DFT results

Within DFT (r2SCAN), substitutional Pb on the Sn site in ZnSnPSb in I212121 (substitution level 1/8) is found to have a substitution energy of 0.51 eV.

Se substituting for O (site 5 of 5) in Y2Si2O7 in P21/m (1 in 28) was studied in hybrid DFT (HSE06), where its substitution energy equals 4.82 eV.

Within DFT (LDA), Cd substituting for In (site 2 of 3) in In2GaAlSb4 in P-4m2 (1 in 8) (remark: doubtful: it includes the strain energy of another functional's geometry) is found to have a substitution energy of 0.54 eV.

Ni substituting for Al (6-fold site) in CaAl2SiO6 in Cc (1 in 8) was studied in hybrid DFT (HSE06), where its substitution energy equals 5.74 eV.